Compound & Symmetry & Case & Functional & Remark & Seebeck coefficient at 900 K (doping 1e+18 per cm³) [μV/K] & Seebeck coefficient at 900 K (doping 1e+19 per cm³) [μV/K] & Seebeck coefficient at 900 K (doping 1e+20 per cm³) [μV/K] & Seebeck coefficient at 900 K (doping 1e+21 per cm³) [μV/K] \\
\hline
HfSi2O6 & C2/c & electrons & HSE06 with spin–orbit coupling & The electrons are so heavy that they may hop rather than move in bands, which the calculation assumes & -830 & -632 & -434 & -234 \\
1:2 ordered perovskite barium calcium tantalate & - & hole transport & HSE06 with spin–orbit coupling & - & 840 & 642 & 444 & 245 \\